Compound & Symmetry & Theory & Result \\
\hline
Na3BiO4 & P2/c & r²SCAN & cell volume V (Z = 2) 207.2 Å³ \\
monoclinic Ag$_{4}$ZnIn$_{2}$ & C2/m & PBEsol & cell volume V (Z = 2) 261.2 Å³ \\
trigonal Ca$_{2}$Ga$_{3}$Ge & P3m1 & r²SCAN & cell volume V (6 atoms) 136.0 Å³; volume per atom 22.66 Å³ \\
hexagonal KSr$_{3}$Cu$_{4}$ & P$\bar{6}$m2 & r²SCAN & cell volume V 257.4 Å³; number of atoms in the cell 8 \\
CdSnO3 & Cmcm & r²SCAN & cell volume V 240.5 Å³; number of atoms in the cell 20; volume per atom 12.03 Å³ \\
tetragonal SrRhIrAs$_{2}$ & I$\bar{4}$m2 & r²SCAN & cell volume V 200.6 Å³; number of formula units Z 2 \\
triclinic HgZn$_{4}$Te$_{3}$S$_{2}$ & P1 & r²SCAN & cell volume V 257.4 Å³; number of formula units Z 1; volume per atom 25.74 Å³ \\
Na5PH2 & P4/mmm & PBE+D3(BJ) & cell volume V 165.6 Å³; number of formula units Z 1 \\
tetragonal Zr$_{2}$SnSiTe$_{2}$ & P$\bar{4}$m2 & r²SCAN & cell volume V 136.7 Å³; number of atoms in the cell 6 \\
tetragonal HfGeF$_{8}$ & P4$_{2}$/m & r²SCAN+rVV10 & cell volume V (Z = 2) 314.0 Å³ \\
orthorhombic Sc$_{2}$YAl$_{3}$O$_{9}$ & Cmmm & SevenNet-0 (machine-learned potential) & cell volume V (30 atoms) 302.0 Å³ \\
orthorhombic IrNi$_{3}$Si$_{4}$ & Pmc2$_{1}$ & SevenNet-l3i5 (machine-learned potential) & cell volume V 206.3 Å³; number of atoms in the cell 16; volume per atom 12.90 Å³ \\
rhombohedral Be$_{3}$MgS$_{2}$Se$_{2}$ & R3m & PBEsol & cell volume V (hexagonal axes) 419.5 Å³; number of formula units Z 3 \\
CuInGeTe3Se & P1 & LDA & cell volume V (7 atoms) 195.9 Å³; volume per atom 27.98 Å³ \\
cubic AuIn$_{2}$ & Fm$\bar{3}$m & PBEsol & cell volume V 280.3 Å³; number of formula units Z 4 \\
trigonal SnSeO & P3$_{1}$ & PBEsol & cell volume V (Z = 3) 220.3 Å³ \\
triclinic Ti$_{2}$Mo$_{3}$Si$_{3}$ & P1 & r²SCAN+rVV10 & cell volume V 229.4 Å³; number of formula units Z 2 \\
B2NSb & P-6m2 & LDA & cell volume V (Z = 1) 58.02 Å³ \\
rock-salt RbH & - & r²SCAN & cell volume V (Z = 4) 216.5 Å³ \\
trigonal PtAg$_{4}$AlO$_{2}$ & P$\bar{3}$m1 & r²SCAN & cell volume V (Z = 1) 110.1 Å³ \\
Ir3CuZn4 & I4/mmm & PBEsol & cell volume V 210.6 Å³; number of atoms in the cell 16 \\
orthorhombic SnPbGe$_{2}$ & Pmm2 & PBE & cell volume V (Z = 1) 126.1 Å³; volume per atom 31.52 Å³ \\
tetragonal HfTa$_{2}$Te$_{2}$ & I4mm & r²SCAN+rVV10 & cell volume V (Z = 2) 230.0 Å³; volume per atom 23.00 Å³ \\
monoclinic Hf$_{3}$V$_{4}$N$_{7}$ & C2/m & HSE06 & cell volume V 283.9 Å³; number of atoms in the cell 28; volume per atom 10.14 Å³ \\